DFT results

Hydrogen in an interstitial position (Hᵢ) in tungsten oxide tetrafluoride (I4) (under the most favorable growth conditions for the defect) was studied in r²SCAN+rVV10 with HSE06 band edges (remark: further charges may be stable), where its formation energy at the VBM for charge state +1 equals -3.21 eV, its formation energy at the VBM for charge state 0 equals 0.72 eV and its formation energy at the VBM for charge state -1 equals 7.96 eV.

Within r²SCAN, LaWGe₃ (P6₃/mmc) is found to have a bulk modulus of 122 GPa.

Within HSE06, the (10-11) facet of calcite-type gallium borate (a half-occupied layer of Ga termination above O, from the bulk band edges) is found to have a surface EA of 3.45 eV.

Within r²SCAN+rVV10 with HSE06 band edges, F on Te's site in Zn5Te4S (Imm2) (site 4d at 0 0.3 0.29, in the growth that favours it most) is found to have a formation energy at the VBM for charge state +1 of 0.69 eV, a formation energy at the VBM for charge state 0 of 2.27 eV and a formation energy at the VBM for charge state -1 of 2.92 eV.